{"formula": "NiZn2", "sg": "Cmcm", "xc": "r²SCAN", "cell volume per atom [Å^3/atom]": 12.2}
{"formula": "AlInP2 (001) (P-4m2) [zincblende (100)] with a KNiF3 (100) (Pm-3m) overlayer", "xc": "r2SCAN+rVV10", "ideal work of separation (W_sep) [J m⁻²]": 1.10, "minimum distance across the interface d_min [angstrom]": 2.16, "interfacial dipole shift [eV]": 0.84}
{"formula": "In4Rh3", "sg": "#65", "xc": "PET-OMAD-S (machine-learned potential)", "lowest q = 0 optical phonon frequency ν_opt (minus sign if imaginary) [cm⁻¹]": 74.68}
{"formula": "C2ClLa2", "sg": "#15", "case": "(100) surface, Cl-terminated, with La beneath", "xc": "r²SCAN", "workfunction [eV]": 5.12}
{"formula": "Al4Ga3PdSr2", "sg": "#115", "xc": "r²SCAN", "shortest Ga–Al bond length [angstrom]": 2.55, "shortest Pd–Al bond length [angstrom]": 2.55, "shortest Sr–Ga bond length [angstrom]": 3.32}
{"formula": "ordered WS1.5Te0.5", "sg": "#8", "case": "sheet, 2-layer-thick film", "xc": "r2SCAN+D3(BJ)", "theoretical band gap [eV]": 0.64}
{"formula": "NiO8S2Tl", "sg": "#12", "xc": "r2SCAN+U", "cell volume per atom [Å^3/atom]": 14.2}
{"formula": "AgCo9Cu2", "sg": "#2", "case": "P-1 ordering, 50% unlike pairs", "xc": "GGA-PBEsol", "DOS near EF (about ±0.4 eV) [states/eV per atom]": 1.180, "spin polarisation near the Fermi level [%]": -72.38, "largest local magnetic moment (spin contribution) [Bohr magnetons]": 1.713, "energy relative to the ordered C2/m structure [meV/atom]": 0.754}
{"formula": "ramsdellite titanium dioxide", "sg": "#62", "expt.": "TiO2 (rutile, P42/mnm): static permittivity = 173 (single crystal, along the principal crystal axis)", "xc": "r²SCAN", "ε(0)": 53.5}
{"formula": "Cu5Ta4", "sg": "#139", "xc": "r²SCAN", "mass density [g/cm3]": 13.00, "average nearest-neighbor distance [angstrom]": 2.668, "lattice parameter along the a axis [angstrom]": 8.707, "c [angstrom]": 3.509, "Cu-site bond length averaged over the 12 nearest neighbours [angstrom]": 2.753}
{"formula": "amorphous ZrO2/largely disordered NiTa interface, with 7 O/nm² at the interface", "xc": "r²SCAN", "remark": "a learned potential made the glass; this method failed its lab check", "gate electrode EWF [eV]": 4.088}
{"formula": "Ba2Cu2PaS5", "sg": "#12", "xc": "r²SCAN", "E_hull [meV/atom]": 0.0, "cohesion energy [eV per atom]": 5.03, "mass density [g/cm3]": 5.64, "SOC-corrected formation energy [eV per atom]": -1.726}
{"formula": "Ba3Nb5O15", "sg": "#127", "xc": "r²SCAN", "formation energy per atom [eV per atom]": -3.12}
{"formula": "Cs3(TeO3)I", "sg": "P3", "case": "(01-11) surface", "xc": "r²SCAN", "γ_surf [J m⁻²]": 0.11}
{"formula": "AgCuS4", "sg": "P2/c", "xc": "r²SCAN", "λ_dip (reflectance) [nm]": 520, "reflectivity at the dip [%]": 14}
{"formula": "SnSe2 on ZrS3", "xc": "r2SCAN+rVV10 with HSE06 band edges", "remark": "this method failed a lab check: barrier for holes", "hole barrier from ZrS3 into SnSe2 [eV]": -0.170}